We ran vdW-DF3-opt1 on MgAg2SiS4 (space group I-42m) and found that its unit cell volume is 341.8 Å³ and its number of atoms in the cell is 16.